First-principles data

Crystal & Symmetry & System & Method & Remark & Result & measured \\
\hline
Li2CdSnS3Se & Cm & - & r2SCAN & - & lowest Γ-point phonon frequency excluding acoustic modes (imaginary reported as negative) 68.73 cm-1 & - \\
SrOs$_2$O$_6$ & P-31m & - & BEEF-vdW & doubtful: differences from other cells or methods may come from unequal k-meshes, smearings or other settings & lowest Γ-point phonon frequency excluding acoustic modes (imaginary reported as negative) 106.4 cm-1 & - \\
LaY$_3$Pd$_4$O$_{10}$ & Pm & -1.2% isotropic strain within the (001) plane & r2SCAN & - & lowest Γ-point phonon frequency excluding acoustic modes (imaginary reported as negative) 99.75 cm-1; average electronic part of the relative permittivity 6.512; polarization-averaged long-wavelength refractive index 2.552 & - \\
B$_3$As$_2$Sb & I-4m2 & under +2.25% shear between [001] and [110] & r2SCAN & - & lowest Γ-point phonon frequency excluding acoustic modes (imaginary reported as negative) 139.3 cm-1; average lattice thermal conductivity at room temperature 300.9 W m-1 K-1; κ$_L$ (⊥ c, 300 K) 365.2 W m-1 K-1; average lattice thermal conductivity of the isotopically pure crystal at room temperature 375.8 W m-1 K-1 & - \\
FeGaSn & F-43m & - & r2SCAN & not the ground state; doubtful & lowest Γ-point phonon frequency excluding acoustic modes (imaginary reported as negative) 153.0 cm-1 & - \\
ScZnNiIn & F-43m & - & optPBE-vdW & - & lowest Γ-point phonon frequency excluding acoustic modes (imaginary reported as negative) 103.7 cm-1 & - \\
Ba$_3$ZrSn$_2$O$_9$ & P-3m1 & - & r2SCAN & - & lowest Γ-point phonon frequency excluding acoustic modes (imaginary reported as negative) 99.24 cm-1 & - \\
ordered Ga$_{0.5}$Al$_{0.25}$In$_{0.25}$P & Amm2 & - & GFN1-xTB (tight binding) & - & lowest Γ-point phonon frequency excluding acoustic modes (imaginary reported as negative) 56.46 cm-1 & - \\
δ-titanium dihydride & Fm-3m & [110] axis strained uniaxially by +1% & PET-MAD-S 1.6 (machine-learned potential) & - & lowest Γ-point phonon frequency excluding acoustic modes (imaginary reported as negative) 1139 cm-1 & - \\
CuAlTe$_2$ (copper aluminum telluride) & R3m & - & r2SCAN & - & lowest Γ-point phonon frequency excluding acoustic modes (imaginary reported as negative) 42.94 cm-1 & - \\
ordered W$_{0.5}$Mo$_{0.5}$Ni & Pm & - & PBEsol & - & lowest Γ-point phonon frequency excluding acoustic modes (imaginary reported as negative) 109.2 cm-1; e-ph coupling constant 0.526; 300 K electron mean free path 4.249 nm & - \\
AgAlSn & F-43m & keeping the PtAlSn lattice & PET-OMat-S (machine-learned potential) & - & lowest Γ-point phonon frequency excluding acoustic modes (imaginary reported as negative) 167.2 cm-1 & - \\
Rb$_3$CrH$_6$ & Fm-3m & - & SevenNet-0 (machine-learned potential) & - & lowest Γ-point phonon frequency excluding acoustic modes (imaginary reported as negative) -110.0 cm-1 & - \\
B1 titanium monocarbide & - & [110] axis strained uniaxially by +1.5% & r2SCAN & - & lowest Γ-point phonon frequency excluding acoustic modes (imaginary reported as negative) 487.5 cm-1 & - \\
In$_5$AlP$_4$As$_2$ & P3m1 & - & PET-MAD-S 1.6 (machine-learned potential) & - & lowest Γ-point phonon frequency excluding acoustic modes (imaginary reported as negative) 28.13 cm-1; average lattice thermal conductivity at room temperature 13.69 W m-1 K-1; κ$_L$ (⊥ c, 300 K) 15.90 W m-1 K-1; κ$_L$,c(300 K) 9.274 W m-1 K-1; average lattice thermal conductivity of the isotopically pure crystal at room temperature 13.72 W m-1 K-1 & - \\
LiCa$_2$AgBr$_6$ & R3 & uniaxial [1-100] strain of +4.5%, laterally clamped & r2SCAN & - & lowest Γ-point phonon frequency excluding acoustic modes (imaginary reported as negative) 36.77 cm-1 & - \\
InSnCu$_4$ & F-43m & keeping the InNbCu$_4$ lattice & HSE06 & - & lowest Γ-point phonon frequency excluding acoustic modes (imaginary reported as negative) 65.06 cm-1 & - \\
Rh2NiAl & P4/mmm & - & r2SCAN & - & lowest Γ-point phonon frequency excluding acoustic modes (imaginary reported as negative) 117.5 cm-1 & - \\
BaSrRhNiO$_6$ & F-43m & - & HSE06 & - & lowest Γ-point phonon frequency excluding acoustic modes (imaginary reported as negative) -30.85 cm-1 & - \\
CaNi$_4$O$_8$ & R-3m & +1% isotropic strain within the (0001) plane & r2SCAN & - & lowest Γ-point phonon frequency excluding acoustic modes (imaginary reported as negative) 145.3 cm-1 & - \\
TaNb5S6 & P-31m & - & MACE-MPA-0 (machine-learned potential) & - & lowest Γ-point phonon frequency excluding acoustic modes (imaginary reported as negative) -36.04 cm-1 & - \\
PtPdCu$_2$ & Fm-3m & - & MACE-MPA-0 (machine-learned potential) & - & lowest Γ-point phonon frequency excluding acoustic modes (imaginary reported as negative) 129.4 cm-1 & - \\
MgCo$_4$In$_3$ & P4/mmm & - & HSE06 & - & lowest Γ-point phonon frequency excluding acoustic modes (imaginary reported as negative) 119.5 cm-1 & - \\
Mg2Hg2SSe3 & P3m1 & - & PET-OMAD-S (machine-learned potential) & - & lowest Γ-point phonon frequency excluding acoustic modes (imaginary reported as negative) 17.75 cm-1 & - \\
akimotoite (MgSiO3) & R-3 & - & rev-vdW-DF2 & - & lowest Γ-point phonon frequency excluding acoustic modes (imaginary reported as negative) 283.0 cm-1; average lattice thermal conductivity at room temperature 24.14 W m-1 K-1; κ$_L$ (⊥ c, 300 K) 26.39 W m-1 K-1; average lattice thermal conductivity of the isotopically pure crystal at room temperature 24.58 W m-1 K-1 & MgSiO3 (enstatite, Pbca): thermal conductivity 4.47 W/(m K) (293 K), thermal conductivity 4.5 W/(m K) (298 K, average of literature measurements, mostly 20-35 C) \\
Al4P3As & R3m & - & GFN1-xTB (tight binding) & - & lowest Γ-point phonon frequency excluding acoustic modes (imaginary reported as negative) 55.46 cm-1 & - \\
1T-silicon ditelluride & - & [11-20] axis strained uniaxially by +2% & LDA & - & lowest Γ-point phonon frequency excluding acoustic modes (imaginary reported as negative) 82.95 cm-1 & - \\
Zr$_3$Co$_2$PdAl$_3$ & P-62m & - & MACE-MPA-0 (machine-learned potential) & - & lowest Γ-point phonon frequency excluding acoustic modes (imaginary reported as negative) 97.09 cm-1 & - \\
WMoSn & I4/mmm & at 4.5 GPa & PBEsol & - & lowest Γ-point phonon frequency excluding acoustic modes (imaginary reported as negative) 63.77 cm-1 & - \\
MgVO$_3$ & Cmcm & +1.6% isotropic strain within the (100) plane & PET-OMat-S (machine-learned potential) & - & lowest Γ-point phonon frequency excluding acoustic modes (imaginary reported as negative) 103.1 cm-1 & - \\
RhBiSe & P2$_1$3 & at 10 gigapascals & HSE12s & - & lowest Γ-point phonon frequency excluding acoustic modes (imaginary reported as negative) 86.54 cm-1 & - \\
Ca3NF3 & P21/m & - & PET-MAD-S 1.6 (machine-learned potential) & - & lowest Γ-point phonon frequency excluding acoustic modes (imaginary reported as negative) 80.12 cm-1 & - \\